PET-OMAD-S (machine-learned potential) predicts that Ge7S3Se4 (space group R3m) has a unit cell volume (hexagonal axes) of 879.1 Å³ and a number of formula units Z of 3.
GGA-PBE gives ordered In0.8Al0.2As (space group R3m) a volume of the unit cell (hexagonal axes, 30 atoms) of 850.2 Å³.
BEEF-vdW predicts that cubic perovskite CsCaCl3 (space group Pm-3m) has a cell volume of 168.2 Å³, a number of formula units Z of 1 and a volume per atom of 33.64 Å³.
PET-OMat-S (machine-learned potential) predicts that Sr2PdGa3 (space group Fmmm) has a volume of the unit cell of 1263 Å³, a number of formula units Z of 8 and a volume per atom of 26.32 Å³.